When LaCa2NaO4 (space group #10) is calculated with r2SCAN shifted to the HSE06 gap, the E_onset (direct absorption, α = 1/μm) is 4.93 eV, the calculated absorption edge offset above Eg is 0.74 eV, the E_onset (direct absorption, α = 10/μm) is 5.72 eV, the direct optical absorption coefficient α at λ = 589 nm is 0.00 per μm and the η_max of an ideal 0.5 μm thick solar cell (direct transitions only) is 0.0 %.
When C2H4CuN8O2 (space group #2) is calculated with r2SCAN+rVV10 shifted to the HSE06 gap, the E_onset (direct absorption, α = 1/μm) is 4.32 eV, the calculated absorption edge offset above Eg is 0.17 eV, the E_onset (direct absorption, α = 10/μm) is 6.89 eV, the direct optical absorption coefficient α at λ = 589 nm is 0.00 per μm and the η_max of an ideal 0.5 μm thick solar cell (direct transitions only) is 0.0 %.
We ran r2SCAN shifted to the HSE06 gap on MoCaSr2O6 (space group #14) and found that its E_onset (direct absorption, α = 1/μm) is 4.04 eV, its calculated absorption edge offset above Eg is 0.25 eV, its E_onset (direct absorption, α = 10/μm) is 4.21 eV, its direct optical absorption coefficient α at λ = 589 nm is 0.00 per μm and its η_max of an ideal 0.5 μm thick solar cell (direct transitions only) is 0.0 %.
When Ga2Al4O8(O2) (space group Pnnm) is calculated with r2SCAN shifted to the HSE06 gap, the E_onset (direct absorption, α = 1/μm) is 5.91 eV, the calculated absorption edge offset above Eg is 0.24 eV, the E_onset (direct absorption, α = 10/μm) is 6.28 eV, the direct optical absorption coefficient α at λ = 589 nm is 0.00 per μm and the η_max of an ideal 0.5 μm thick solar cell (direct transitions only) is 0.0 %.
When CuY4O7 (space group #12) is calculated with r2SCAN shifted to the HSE06 gap, the E_onset (direct absorption, α = 1/μm) is 3.65 eV, the calculated absorption edge offset above Eg is 0.02 eV, the E_onset (direct absorption, α = 10/μm) is 3.65 eV, the direct optical absorption coefficient α at λ = 589 nm is 0.00 per μm and the η_max of an ideal 0.5 μm thick solar cell (direct transitions only) is 0.7 %.
We ran r2SCAN shifted to the HSE06 gap on ScCs2F5 (space group #123) and found that its E_onset (direct absorption, α = 1/μm) is 8.59 eV, its calculated absorption edge offset above Eg is 0.30 eV, its E_onset (direct absorption, α = 10/μm) is 8.83 eV, its direct optical absorption coefficient α at λ = 589 nm is 0.00 per μm and its η_max of an ideal 0.5 μm thick solar cell (direct transitions only) is 0.0 %.
We ran r2SCAN shifted to the HSE06 gap on Ac2H4Se (space group #166) and found that its E_onset (direct absorption, α = 1/μm) is 3.85 eV, its calculated absorption edge offset above Eg is 0.30 eV, its E_onset (direct absorption, α = 10/μm) is 4.27 eV, its direct optical absorption coefficient α at λ = 589 nm is 0.00 per μm and its η_max of an ideal 0.5 μm thick solar cell (direct transitions only) is 0.4 %.
We ran r2SCAN shifted to the HSE06 gap on NaIO3 (sodium iodate) (space group #62) and found that its E_onset (direct absorption, α = 1/μm) is 5.36 eV, its calculated absorption edge offset above Eg is 0.25 eV, its E_onset (direct absorption, α = 10/μm) is 5.44 eV, its direct optical absorption coefficient α at λ = 589 nm is 0.00 per μm and its η_max of an ideal 0.5 μm thick solar cell (direct transitions only) is 0.0 %.
When InRbAs2O7 (space group #2) is calculated with r2SCAN shifted to the HSE06 gap, the E_onset (direct absorption, α = 1/μm) is 5.18 eV, the calculated absorption edge offset above Eg is 0.37 eV, the E_onset (direct absorption, α = 10/μm) is 6.05 eV, the direct optical absorption coefficient α at λ = 589 nm is 0.00 per μm and the η_max of an ideal 0.5 μm thick solar cell (direct transitions only) is 0.0 %.
When UBaTlBr6 (space group #163) is calculated with r2SCAN+U shifted to the HSE06 gap, the E_onset (direct absorption, α = 1/μm) is 2.98 eV, the calculated absorption edge offset above Eg is 0.01 eV, the E_onset (direct absorption, α = 10/μm) is 5.34 eV, the direct optical absorption coefficient α at λ = 589 nm is 0.00 per μm and the η_max of an ideal 0.5 μm thick solar cell (direct transitions only) is 4.6 %.
When C9H8BrIOSe (space group #4) is calculated with r2SCAN+rVV10 shifted to the HSE06 gap, the E_onset (direct absorption, α = 1/μm) is 3.69 eV, the calculated absorption edge offset above Eg is 0.22 eV, the E_onset (direct absorption, α = 10/μm) is 4.00 eV, the direct optical absorption coefficient α at λ = 589 nm is 0.00 per μm and the η_max of an ideal 0.5 μm thick solar cell (direct transitions only) is 0.8 %.
When Ge3SiO8 (space group #154) is calculated with r2SCAN shifted to the HSE06 gap, the E_onset (direct absorption, α = 1/μm) is 6.22 eV, the calculated absorption edge offset above Eg is 0.37 eV, the E_onset (direct absorption, α = 10/μm) is 6.75 eV, the direct optical absorption coefficient α at λ = 589 nm is 0.00 per μm and the η_max of an ideal 0.5 μm thick solar cell (direct transitions only) is 0.0 %.
We ran r2SCAN shifted to the HSE06 gap on PaRb5O5 (space group #15) and found that its E_onset (direct absorption, α = 1/μm) is 3.68 eV, its calculated absorption edge offset above Eg is 0.62 eV, its E_onset (direct absorption, α = 10/μm) is 5.01 eV, its direct optical absorption coefficient α at λ = 589 nm is 0.00 per μm and its η_max of an ideal 0.5 μm thick solar cell (direct transitions only) is 0.8 %.
When C11H12Cl4CuN2 (space group #15) is calculated with r2SCAN+rVV10 shifted to the HSE06 gap, the E_onset (direct absorption, α = 1/μm) is 3.16 eV, the calculated absorption edge offset above Eg is 0.23 eV, the E_onset (direct absorption, α = 10/μm) is 3.19 eV, the direct optical absorption coefficient α at λ = 589 nm is 0.00 per μm and the η_max of an ideal 0.5 μm thick solar cell (direct transitions only) is 1.4 %.
We ran r2SCAN+U shifted to the HSE06 gap on Y3VO8H3 (space group #11) and found that its E_onset (direct absorption, α = 1/μm) is 3.74 eV, its calculated absorption edge offset above Eg is 0.15 eV, its E_onset (direct absorption, α = 10/μm) is 6.18 eV, its direct optical absorption coefficient α at λ = 589 nm is 0.00 per μm and its η_max of an ideal 0.5 μm thick solar cell (direct transitions only) is 0.4 %.
When C2H5N3NaO4PS (space group #2) is calculated with r2SCAN+rVV10 shifted to the HSE06 gap, the E_onset (direct absorption, α = 1/μm) is 5.07 eV, the calculated absorption edge offset above Eg is 0.13 eV, the E_onset (direct absorption, α = 10/μm) is 6.13 eV, the direct optical absorption coefficient α at λ = 589 nm is 0.00 per μm and the η_max of an ideal 0.5 μm thick solar cell (direct transitions only) is 0.0 %.
When ScCmCl6 (space group C2) is calculated with r2SCAN+rVV10 shifted to the HSE06 gap, the E_onset (direct absorption, α = 1/μm) is 5.23 eV, the calculated absorption edge offset above Eg is 0.25 eV, the E_onset (direct absorption, α = 10/μm) is 5.52 eV, the direct optical absorption coefficient α at λ = 589 nm is 0.00 per μm and the η_max of an ideal 0.5 μm thick solar cell (direct transitions only) is 0.0 %.
We ran r2SCAN shifted to the HSE06 gap on ZrCe4O10 (space group #166) and found that its E_onset (direct absorption, α = 1/μm) is 3.48 eV, its calculated absorption edge offset above Eg is 0.16 eV, its E_onset (direct absorption, α = 10/μm) is 3.81 eV, its direct optical absorption coefficient α at λ = 589 nm is 0.00 per μm and its η_max of an ideal 0.5 μm thick solar cell (direct transitions only) is 1.3 %.
When NH4RbBr2 (space group #141) is calculated with r2SCAN shifted to the HSE06 gap, the E_onset (direct absorption, α = 1/μm) is 5.28 eV, the calculated absorption edge offset above Eg is 0.01 eV, the E_onset (direct absorption, α = 10/μm) is 5.98 eV, the direct optical absorption coefficient α at λ = 589 nm is 0.00 per μm and the η_max of an ideal 0.5 μm thick solar cell (direct transitions only) is 0.0 %.
We ran r2SCAN shifted to the HSE06 gap on K3Ba2NpO6 (space group C2/m) and found that its E_onset (direct absorption, α = 1/μm) is 3.17 eV, its calculated absorption edge offset above Eg is 0.08 eV, its E_onset (direct absorption, α = 10/μm) is 5.43 eV, its direct optical absorption coefficient α at λ = 589 nm is 0.00 per μm and its η_max of an ideal 0.5 μm thick solar cell (direct transitions only) is 1.7 %.
When BaSiSe3 (space group C2/m) is calculated with r2SCAN+rVV10 shifted to the HSE06 gap, the E_onset (direct absorption, α = 1/μm) is 3.29 eV, the calculated absorption edge offset above Eg is 0.31 eV, the E_onset (direct absorption, α = 10/μm) is 3.59 eV, the direct optical absorption coefficient α at λ = 589 nm is 0.00 per μm and the η_max of an ideal 0.5 μm thick solar cell (direct transitions only) is 2.3 %.
We ran r2SCAN shifted to the HSE06 gap on Ti2CaSrGe2O10 (space group #4) and found that its E_onset (direct absorption, α = 1/μm) is 4.71 eV, its calculated absorption edge offset above Eg is 0.18 eV, its E_onset (direct absorption, α = 10/μm) is 5.02 eV, its direct optical absorption coefficient α at λ = 589 nm is 0.00 per μm and its η_max of an ideal 0.5 μm thick solar cell (direct transitions only) is 0.0 %.
When CdZr4(PO4)6 (space group R-3) is calculated with r2SCAN shifted to the HSE06 gap, the E_onset (direct absorption, α = 1/μm) is 6.01 eV, the calculated absorption edge offset above Eg is 0.13 eV, the E_onset (direct absorption, α = 10/μm) is 6.56 eV, the direct optical absorption coefficient α at λ = 589 nm is 0.00 per μm and the η_max of an ideal 0.5 μm thick solar cell (direct transitions only) is 0.0 %.
We ran r2SCAN shifted to the HSE06 gap on HfAgRbF6 (space group #163) and found that its E_onset (direct absorption, α = 1/μm) is 7.64 eV, its calculated absorption edge offset above Eg is 2.27 eV, its E_onset (direct absorption, α = 10/μm) is 7.67 eV, its direct optical absorption coefficient α at λ = 589 nm is 0.00 per μm and its η_max of an ideal 0.5 μm thick solar cell (direct transitions only) is 0.0 %.
When La6CoGe2S14 (space group P3) is calculated with r2SCAN shifted to the HSE06 gap, the E_onset (direct absorption, α = 1/μm) is 3.13 eV, the calculated absorption edge offset above Eg is 0.34 eV, the E_onset (direct absorption, α = 10/μm) is 4.16 eV, the direct optical absorption coefficient α at λ = 589 nm is 0.00 per μm and the η_max of an ideal 0.5 μm thick solar cell (direct transitions only) is 3.1 %.
We ran r2SCAN shifted to the HSE06 gap on RaMoO4 (space group I41/a) and found that its E_onset (direct absorption, α = 1/μm) is 5.80 eV, its calculated absorption edge offset above Eg is 0.16 eV, its E_onset (direct absorption, α = 10/μm) is 5.90 eV, its direct optical absorption coefficient α at λ = 589 nm is 0.00 per μm and its η_max of an ideal 0.5 μm thick solar cell (direct transitions only) is 0.0 %.
We ran r2SCAN+rVV10 shifted to the HSE06 gap on RbSeH (space group P21/m) and found that its E_onset (direct absorption, α = 1/μm) is 3.72 eV, its calculated absorption edge offset above Eg is 0.03 eV, its E_onset (direct absorption, α = 10/μm) is 4.66 eV, its direct optical absorption coefficient α at λ = 589 nm is 0.00 per μm and its η_max of an ideal 0.5 μm thick solar cell (direct transitions only) is 0.5 %.
We ran r2SCAN shifted to the HSE06 gap on CaTaAsO6 (space group P-31c) and found that its E_onset (direct absorption, α = 1/μm) is 5.10 eV, its calculated absorption edge offset above Eg is 0.53 eV, its E_onset (direct absorption, α = 10/μm) is 5.48 eV, its direct optical absorption coefficient α at λ = 589 nm is 0.00 per μm and its η_max of an ideal 0.5 μm thick solar cell (direct transitions only) is 0.0 %.
When C13H17NO3 (space group #9) is calculated with r2SCAN+rVV10 shifted to the HSE06 gap, the E_onset (direct absorption, α = 1/μm) is 5.21 eV, the calculated absorption edge offset above Eg is 0.04 eV, the E_onset (direct absorption, α = 10/μm) is 5.66 eV, the direct optical absorption coefficient α at λ = 589 nm is 0.00 per μm and the η_max of an ideal 0.5 μm thick solar cell (direct transitions only) is 0.0 %.
When C7H6BrNO (space group #19) is calculated with r2SCAN+rVV10 shifted to the HSE06 gap, the E_onset (direct absorption, α = 1/μm) is 4.01 eV, the calculated absorption edge offset above Eg is 0.16 eV, the E_onset (direct absorption, α = 10/μm) is 4.05 eV, the direct optical absorption coefficient α at λ = 589 nm is 0.00 per μm and the η_max of an ideal 0.5 μm thick solar cell (direct transitions only) is 0.0 %.
We ran r2SCAN shifted to the HSE06 gap on SrGeOSe2 (space group #19) and found that its E_onset (direct absorption, α = 1/μm) is 3.54 eV, its calculated absorption edge offset above Eg is 0.10 eV, its E_onset (direct absorption, α = 10/μm) is 4.07 eV, its direct optical absorption coefficient α at λ = 589 nm is 0.00 per μm and its η_max of an ideal 0.5 μm thick solar cell (direct transitions only) is 1.1 %.
When Sc3SeBr7 (space group #156) is calculated with r2SCAN+rVV10 shifted to the HSE06 gap, the E_onset (direct absorption, α = 1/μm) is 3.57 eV, the calculated absorption edge offset above Eg is 0.13 eV, the E_onset (direct absorption, α = 10/μm) is 3.75 eV, the direct optical absorption coefficient α at λ = 589 nm is 0.00 per μm and the η_max of an ideal 0.5 μm thick solar cell (direct transitions only) is 1.0 %.